Calculated properties

compound	symmetry	theory	result
Y-Mn-Al compound YMn4Al8	I4/mmm	GGA-PBE	cell volume (26 atoms) 392.3 Å³; volume per atom 15.09 Å³
MnCoGa$_2$	Fm$\bar{3}$m	MACE-MPA-0 (machine-learned potential)	cell volume 206.0 Å³; number of formula units Z 4; volume per atom 12.88 Å³
Nb$_3$V$_5$Ni	Imm2	PET-OMat-S (machine-learned potential)	cell volume (Z = 2) 267.2 Å³
HgMg$_4$S$_5$	I$\bar{4}$	SevenNet-0 (machine-learned potential)	cell volume 477.5 Å³; number of atoms in the cell 20
C6H15BaO13P3	P-1	r2SCAN+rVV10	cell volume (Z = 2) 756.2 Å³; volume per atom 9.950 Å³
zincblende InP	F$\bar{4}$3m	r2SCAN+D3	cell volume (Z = 4) 203.4 Å³
NaLaSeS	C2/m	DFT-LDA	cell volume (16 atoms) 403.1 Å³; volume per atom 25.19 Å³
CdMg$_3$SSe$_3$	R3m	GGA-PBEsol	cell volume (hexagonal axes) 616.7 Å³; number of atoms in the cell 24
ScOs$_2$Ga	Fm$\bar{3}$m	GGA-PBE	cell volume 245.9 Å³; number of atoms in the cell 16
LuNbO$_4$	P2$_1$	SCAN	cell volume (12 atoms) 139.2 Å³
Pt$_2$InAs	Pmn2$_1$	MACE-MPA-0 (machine-learned potential)	cell volume 147.7 Å³; number of atoms in the cell 8
ZrSiTe	P4/nmm	r2SCAN+rVV10	cell volume 134.4 Å³; number of atoms in the cell 6; volume per atom 22.40 Å³
CaMg3	Fm-3m	SCAN	cell volume 413.0 Å³; number of formula units Z 4; volume per atom 25.81 Å³
BaCa$_2$C$_3$N$_6$	C2/m	PET-OMAD-S (machine-learned potential)	cell volume 381.9 Å³; number of atoms in the cell 24
Mg$_2$PdAl	P4/mmm	r2SCAN meta-GGA	cell volume (Z = 1) 67.24 Å³
NiRh$_2$Sb$_3$Te$_3$	Pmn2$_1$	r2SCAN meta-GGA	cell volume (18 atoms) 411.7 Å³
As$_2$TlO$_4$F	C2/m	GGA-PBEsol	cell volume 205.4 Å³; number of atoms in the cell 16
ZrSi2-type HfGe$_2$	-	HSE06 hybrid DFT	cell volume (Z = 4) 213.6 Å³
Ta$_2$Mo$_2$C$_3$	C2/m	PET-OMat-S (machine-learned potential)	cell volume (14 atoms) 167.8 Å³
TaTe$_2$	R$\bar{3}$m	DFT-LDA	cell volume (hexagonal axes, Z = 3) 227.0 Å³
VIr2	P-3m1	r2SCAN meta-GGA	cell volume (Z = 2) 83.88 Å³
LiCu$_2$P$_2$	I4/mmm	GGA-PBEsol	cell volume 139.3 Å³; number of atoms in the cell 10
Na$_2$AlGaS$_4$	I$\bar{4}$	r2SCAN meta-GGA	cell volume (16 atoms) 361.8 Å³; volume per atom 22.61 Å³
phi-AgIn2	I4/mcm	GGA-PBEsol	cell volume 261.3 Å³; number of atoms in the cell 12; volume per atom 21.78 Å³
Tl$_2$CdF$_4$	I4/mmm	HSE06 hybrid DFT	cell volume 274.8 Å³; number of formula units Z 2
NaRa$_2$OsO$_6$	Fm$\bar{3}$m	r2SCAN meta-GGA	cell volume (40 atoms) 594.8 Å³
TaTiMoRh	P4mm	PET-OMat-S (machine-learned potential)	cell volume (4 atoms) 63.93 Å³
HfTiZr$_6$	Cmmm	SOGGA	cell volume (16 atoms) 338.6 Å³
Ba$_3$AlN$_3$	P6$_3$/m	HSE06 hybrid DFT	cell volume (14 atoms) 331.8 Å³
Hf$_3$ZrV$_2$N$_6$	P$\bar{6}$m2	MACE-MPA-0 (machine-learned potential)	cell volume 129.3 Å³; number of formula units Z 1
HgGa$_2$Te$_4$	Cmce	r2SCAN+rVV10	cell volume (28 atoms) 919.5 Å³
NiAu$_6$Cu$_5$	Immm	r2SCAN meta-GGA	cell volume (24 atoms) 346.0 Å³